DFT results

Co2NiCu (#160), (11-20) surface plane, 3.7 Å thick by PBEsol+DMFT => largest lasting moment of a d shell in the paramagnet 1.436 μB, largest instantaneous moment of a d shell 1.815 μB, mass enhancement of the quasiparticles 3.659